At the rigid-ion Morse (force field) level, Ca3ZnO4 (space group R-3m) shows a volume of the conventional unit cell (hexagonal axes) of 298.8 Å³, a number of atoms in the cell of 24 and a volume per atom of 12.45 Å³.

At the r²SCAN level, CsRbSrH4 (space group Cmcm, no. 63) shows a volume of the conventional unit cell of 706.1 Å³, a number of formula units Z of 4 and a volume per atom of 25.22 Å³.

At the r²SCAN+rVV10 level, SrIn2Se4 (space group Fddd) shows a volume of the conventional unit cell of 6525 Å³ and a number of atoms in the cell of 224.

At the SevenNet-l3i5 (machine-learned potential) level, CaCuAs (space group P4/nmm, no. 129) shows a volume of the conventional unit cell (Z = 2) of 117.8 Å³.

According to r²SCAN, Na2Cd3SnO6 (space group P3112, no. 151) has a volume of the conventional unit cell (36 atoms) of 448.6 Å³.

According to r²SCAN, ZnRhF5 (space group C2/c, no. 15) has a volume of the conventional unit cell (28 atoms) of 343.0 Å³.

At the SevenNet-0 (machine-learned potential) level, KInMo2O8 (space group P-3m1, no. 164) shows a volume of the conventional unit cell of 230.0 Å³, a number of atoms in the cell of 12 and a volume per atom of 19.16 Å³.

According to r²SCAN, ReIrB (space group P63mc, no. 186) has a volume of the conventional unit cell of 71.22 Å³ and a number of formula units Z of 2.

According to PBE+D3(BJ), alpha-PbO (space group P4/nmm) has a volume of the conventional unit cell (4 atoms) of 80.90 Å³.

At the PBEsol level, Y3Rh2NiIn3 (space group P-62m, no. 189) shows a volume of the conventional unit cell of 180.5 Å³, a number of formula units Z of 1 and a volume per atom of 20.05 Å³.

At the r²SCAN level, Sc3RuC4 (space group C2/m, no. 12) shows a volume of the conventional unit cell of 369.0 Å³ and a number of atoms in the cell of 32.

According to PBEsol, Pt2Mo-type VNi2 has a volume of the conventional unit cell (6 atoms) of 65.94 Å³.

At the PBEsol level, InSbF6 (space group C2/m, no. 12) shows a volume of the conventional unit cell (16 atoms) of 293.6 Å³.

At the r²SCAN level, Sr3Y2Sb4 (space group Pnma, no. 62) shows a volume of the conventional unit cell of 1293 Å³ and a number of formula units Z of 4.

At the r²SCAN level, ScAgS2 (space group R-3m, no. 166) shows a volume of the conventional unit cell (hexagonal axes, 12 atoms) of 276.1 Å³.

At the PBEsol level, Zr2Ti2Si3GeTe4 (space group Pm, no. 6) shows a volume of the conventional unit cell (24 atoms) of 477.1 Å³.

At the PBEsol level, Sr2Ag2AsPO8 (space group Amm2, no. 38) shows a volume of the conventional unit cell of 403.5 Å³ and a number of formula units Z of 2.

According to LDA, RuCuBC (space group Amm2, no. 38) has a volume of the conventional unit cell of 70.60 Å³, a number of atoms in the cell of 8 and a volume per atom of 8.825 Å³.

According to r²SCAN, La2HgH2 (space group I4/mmm) has a volume of the conventional unit cell of 208.7 Å³ and a number of formula units Z of 2.

According to EAM (force field), MoPd5 (space group P-62m) has a volume of the conventional unit cell of 92.12 Å³, a number of atoms in the cell of 6 and a volume per atom of 15.35 Å³.

At the RPBE level, Dy3Ga5O12 garnet shows a volume of the conventional unit cell (Z = 8) of 1966 Å³.

At the PET-OMat-S (machine-learned potential) level, Ge3C (space group R3m, no. 160) shows a volume of the conventional unit cell (hexagonal axes, Z = 3) of 211.5 Å³ and a volume per atom of 17.63 Å³.

At the MACE-MPA-0 (machine-learned potential) level, ZnCd3S4 (space group P1, no. 1) shows a volume of the conventional unit cell of 197.2 Å³, a number of formula units Z of 1 and a volume per atom of 24.65 Å³.

At the r²SCAN level, YGaAl4 (space group Immm) shows a volume of the conventional unit cell (12 atoms) of 226.9 Å³ and a volume per atom of 18.91 Å³.

At the r²SCAN+rVV10 level, α-ruthenium tetraphosphide shows a volume of the conventional unit cell (10 atoms) of 153.9 Å³.

At the r²SCAN+U level, Bi2MnTiO6 (space group R3, no. 146) shows a volume of the conventional unit cell (hexagonal axes) of 395.4 Å³ and a number of atoms in the cell of 30.

According to r²SCAN+U+rVV10, MoO(OH) (space group P21/m, no. 11) has a volume of the conventional unit cell (8 atoms) of 83.28 Å³.

According to MACE-MPA-0 (machine-learned potential), Fe (space group Fm-3m) has a volume of the conventional unit cell (4 atoms) of 41.18 Å³ and a volume per atom of 10.29 Å³.

At the HSE06 level, perovskite calcium stannate shows a volume of the conventional unit cell of 246.6 Å³ and a number of atoms in the cell of 20.

According to r²SCAN, MnRhGe (space group Ima2, no. 46) has a volume of the conventional unit cell (36 atoms) of 528.8 Å³.

According to r²SCAN, strontium nitride chloride (Sr2NCl) (space group Fd-3m, no. 227) has a volume of the conventional unit cell (Z = 16) of 1465 Å³ and a volume per atom of 22.90 Å³.

At the HSE06 level, Sr2LuFeO6 (space group Fm-3m, no. 225) (remark: not the ground state) shows a volume of the conventional unit cell of 503.6 Å³, a number of formula units Z of 4 and a volume per atom of 12.59 Å³.